r2SCAN gives TiZn2 (space group Fd-3m) a mean atoms-in-molecules (AIM) basin volume for Ti of 12.8 Å3 and a mean atoms-in-molecules (AIM) basin volume for Zn of 15.7 Å3. HSE06 + spin-orbit coupling gives Sr₃Mg₂Cu₂Sb₄ (space group P3̄m1, no. 164) a Seebeck tensor component Saa at 300 K without doping of 356 μV/K, a Seebeck tensor component Saa at 600 K without doping of 162 μV/K and a Seebeck tensor component Saa at 900 K without doping of 100 μV/K. r2SCAN+U gives LiCr₂Mo₃O₁₂ (space group P2₁/c, no. 14) a modulus of rigidity (G) of 33 GPa and a tensile modulus of 76 GPa. HSE06 predicts that Mo on Er's site in ErMoO4F (space group P21/c) (remark: 4f levels left out) has a (3+/2+) defect level above the top of the valence band of 1.34 eV, a (3+/2+) defect level below the bottom of the conduction band of 3.90 eV, a (2+/+) defect level above the top of the valence band of 2.36 eV, a (2+/+) defect level below the bottom of the conduction band of 2.87 eV, a (+/0) defect level above the top of the valence band of 2.87 eV and a (+/0) defect level below the bottom of the conduction band of 2.37 eV. r2SCAN gives GdRu2Si2 (space group I4/mmm) a CIE L* of 74, a redness (a*) of -5, a b* of 8 and a CIELAB chroma C* of 10. r2SCAN predicts that K₂HfCl₂F₄ (space group C2/m, no. 12) has a mean atoms-in-molecules (AIM) basin volume for K of 20.5 Å3, a mean atoms-in-molecules (AIM) basin volume for Hf of 10.3 Å3, a mean atoms-in-molecules (AIM) basin volume for Cl of 32.8 Å3 and a mean atoms-in-molecules (AIM) basin volume for F of 16.8 Å3. r2SCAN predicts that KPt4Ge4 (space group I422) has a germanium 4p occupation number per atom of 2.7 and a centroid of the occupied Ge 4p PDOS (EF = 0) of -4.33 eV. r2SCAN+rVV10 with HSE06 band edges gives Tl(0001) on Li2CO3(001) (zabuyelite structure) an electron injection barrier of 3.02 eV.